crystal & space group & theory & conduction-band effective mass [m0] \\
\hline
Sr2SnS3 & C2/c & WC & 0.22 \\